DFT results

Q: What does r²SCAN+rVV10 give for FrKTe₂ [P-62m]?
A: The mean Bader basin volume (Fr) is 46.4 Å³, the mean Bader basin volume (K) is 25.9 Å³ and the mean Bader basin volume (Te) is 57.0 Å³.

Task: estimate the r²SCAN+U result for Cs₂CuPuI₆ [C2/m].
Answer: mean Bader charge (Cs) 0.86 e, mean Bader charge (Cu) 0.38 e, mean Bader charge (Pu) 1.77 e and mean Bader charge (I) -0.65 e

Task: estimate the r²SCAN result for Ca₂ZnAs₂ [Cmc2₁].
Answer: elastic constant (C11) 127 GPa, elastic constant (C12) 35.3 GPa, elastic constant (C13) 30.3 GPa, elastic constant (C22) 91.3 GPa, elastic constant (C23) 35.0 GPa and elastic constant (C33) 65.4 GPa

Q: What does r²SCAN give for Sr₃AlN₃ [P6₃/m] (at 300 K)?
A: The lattice thermal conductivity within one 100 nm grain (a) is 2.5 W/(m K), the lattice thermal conductivity within one 100 nm grain (b) is 2.5 W/(m K) and the lattice thermal conductivity within one 100 nm grain (c) is 4.2 W/(m K).

Task: estimate the HSE06 + spin-orbit coupling result for CB electrons in C₁₀H₁₈CaO₅ [P-1] (remark: The electrons are so heavy that they may hop rather than move in bands, which the calculation assumes).
Answer: highest power factor over relaxation time (300 K) 2.5 ×10¹⁰ W/(m K² s), highest power factor over relaxation time (600 K) 2.9 ×10¹⁰ W/(m K² s) and highest power factor over relaxation time (900 K) 3.2 ×10¹⁰ W/(m K² s)

Q: What does r²SCAN give for Mg3IrH5 [C2]?
A: The electron mass (at 2° from the normal to the bc plane) is 0.37 m_e, the electron mass (along b) is 0.58 m_e and the electron mass (at 2° from c) is 0.83 m_e.

Q: What does PBEsol+D3(BJ) give for LuLi2GaS4 [I-4]?
A: The volume is 21.2 Å³ per atom.

Q: What does r²SCAN give for AgAuF₃ [P2₁/c]?
A: The distance to the next valence band is 0.00 eV.

Q: What does r²SCAN+U+rVV10 give for manganese tetrafluoride [P4₂/mnm]?
A: The net magnetic moment is 0.00 μB per atom.

Task: estimate the r²SCAN+rVV10 result for C₆H₁₁N₇O₄ [P-1].
Answer: bulk modulus 27 GPa

Task: estimate the r²SCAN result for a (1 0 1)-oriented D022-TiGa₃ surface (top layer Ga, then Ga and Ti).
Answer: work function 4.38 eV

Task: estimate the r²SCAN+rVV10 result for TlCaVS₄ [P2₁/m].
Answer: formation energy -1.25 eV per atom

Q: What does r²SCAN+rVV10 give for a chemically disordered alloy of SnₓNb₁₋ₓSe₂ (x = 0.619) [P-3m1]?
A: The volume is 25.5 Å³ per atom.

Task: estimate the r²SCAN+U result for Fe2Ti2O7 [C2/m].
Answer: elastic constant (C11) 302 GPa, elastic constant (C12) 128 GPa, elastic constant (C13) 110 GPa, elastic constant (C22) 189 GPa, elastic constant (C23) 110 GPa and elastic constant (C33) 236 GPa

Q: What does r²SCAN with HSE06 band edges give for a B-on-N substitution (BN) in α-silicon nitride [P31c] (site 2a at 0 0 0.29)?
A: The transition level above valence band (+2/+1) is 0.11 eV, the transition level below conduction band (+2/+1) is 6.02 eV, the transition level above valence band (+1/0) is 0.74 eV, the transition level below conduction band (+1/0) is 5.40 eV, the transition level above valence band (0/-1) is 3.91 eV and the transition level below conduction band (0/-1) is 2.22 eV.

Task: estimate the HSE06+BSE result for Li₂SiTeO₆ [R3].
Answer: binding energy of the lowest direct exciton 1.661 eV, energy of the lowest bright exciton 4.578 eV and refractive index at 589 nm with excitons 1.852

Task: estimate the r²SCAN result for NiAs-type MnSb [P63/mmc] (remark: metallic, and in good metals electrons carry most of the heat).
Answer: electronic thermal conductivity by Wiedemann Franz at 300 K (PBEsol) 33 W/(m K), bulk over shear modulus 1.59, longitudinal sound speed 3.86 km/s, transverse sound speed 2.26 km/s, mean sound speed 2.50 km/s, Debye temperature 268 K and minimum lattice thermal conductivity 0.60 W/(m K)

Q: What does r²SCAN+rVV10 give for C₈H₄FN₃O₃ [P-1]?
A: The distance to the next valence band is 0.49 eV.

Q: What does r²SCAN with hybrid band edges give for the amorphous Y₀.₆Nb₀.₄O₁.₉/GaAs interface (remark: a learned potential made the glass; this method failed its lab check)?
A: The electron barrier is 1.422 eV and the hole barrier is 3.033 eV.

Q: What does r²SCAN give for La₅Co₂Cu₂ [Ima2]?
A: The mean spins within spheres (Co) is 0.40 μB.

Task: estimate the r²SCAN result for a (21-31)-oriented Zr₅Si₃C surface [P6₃/mcm].
Answer: surface energy 2.16 J/m²

Task: estimate the r²SCAN+rVV10 with HSE06 band edges result for a missing In atom (VIn) in Ba₄In₂Te₂Se₅ [P4/mbm] (in the growth that favours it most).
Answer: formation energy with Fermi level at valence band top (charge +3) 0.74 eV, formation energy with Fermi level at valence band top (charge +2) 0.98 eV, formation energy with Fermi level at valence band top (charge +1) 0.98 eV, formation energy with Fermi level at valence band top (charge 0) 2.01 eV, formation energy with Fermi level at valence band top (charge -1) 2.65 eV and formation energy with Fermi level at valence band top (charge -2) 3.93 eV

Task: estimate the r²SCAN result for MgLa2CrO6 [R-3] (-1.6% biaxial strain in the (0001) plane).
Answer: strain normal to the (0001) plane 1.135 %

Task: estimate the r²SCAN result for La6WO12 [R-3] (at 300 K).
Answer: median free path (heat carriers) 31 nm, median speed (heat carriers) 2.6 km/s and median lifetime (heat carriers) 12 ps